{"compound": "empressite (AgTe)", "method": "r2SCAN+D3", "cell volume [Å³]": 825.6, "number of formula units Z": 16}
{"compound": "SnSiTe3", "space_group": "C2/m", "method": "PET-OMat-S (machine-learned potential)", "unit cell volume [Å³]": 719.0, "number of formula units Z": 4}